Calculated properties

At the PET-MAD-S 1.6 (machine-learned potential) level, AlGaF₆ (P4/mmm) shows a unit cell volume of 99.76 Å³ and a number of formula units Z of 1.
At the r²SCAN level, In₂Ga₃P₅ (R3m) shows a unit-cell volume (hexagonal axes) of 671.9 Å³ and a number of formula units Z of 3.
According to r²SCAN, Nb₃Ni₄Ge₄ (Immm) has a volume of the unit cell (22 atoms) of 308.2 Å³.
At the r2SCAN+D3(BJ) level, HfPtSSe₃ (P3m1) shows a conventional cell volume (Z = 1) of 137.3 Å³.
According to revTPSS, Rb2CrF6 (Fm-3m) has a volume of the unit cell (Z = 4) of 648.8 Å³.
At the r2SCAN+rVV10 level, V₆PtGa (Pm3̄) shows a cell volume (Z = 1) of 108.2 Å³.
At the MACE-MPA-0 (machine-learned potential) level, MnZnO₂ (P6̄m2) (remark: not the ground state) shows a unit-cell volume of 50.90 Å³ and a number of atoms in the cell of 4.
At the PET-OMAD-S (machine-learned potential) level, D022 NbPd₃ shows a unit cell volume of 119.8 Å³ and a number of atoms in the cell of 8.
At the HSEsol level, Li₂MgSnSe₄ (I4̄) shows a cell volume V (16 atoms) of 402.4 Å³ and a volume per atom of 25.15 Å³.
At the PET-OMAD-S (machine-learned potential) level, BaCa₃Mg₄Sb₄H₄ (I4mm) shows a volume of the conventional unit cell of 683.9 Å³ and a number of formula units Z of 2.
According to rev-vdW-DF2, VSe₂ (P3̄m1) (remark: not the ground state) has a cell volume V of 59.07 Å³ and a number of formula units Z of 1.
According to r²SCAN, SnHPO₃ (Cc) has a conventional cell volume of 360.2 Å³ and a number of formula units Z of 4.
At the PBE level, CrB (Cmcm) shows a unit cell volume (Z = 4) of 66.75 Å³.
At the BEEF-vdW level, MnGa2O4 (Fd-3m) (remark: not the ground state) shows a cell volume of 630.8 Å³ and a number of formula units Z of 8.
According to PET-OMAD-S (machine-learned potential), NaNbN₂ (R3̄m) has a cell volume V (hexagonal axes, Z = 3) of 142.1 Å³ and a volume per atom of 11.84 Å³.
At the PET-OMAD-S (machine-learned potential) level, Ru₂AlSi (P4/mmm) shows a unit-cell volume (4 atoms) of 50.54 Å³.